DFT results

Pt7AsS13 (P2/m) | r²SCAN | cell volume V (Z = 2): 853.4 Å³
Ca6 F1 O5 (C2/m, No. 12) | r²SCAN | cell volume V (Z = 2): 332.4 Å³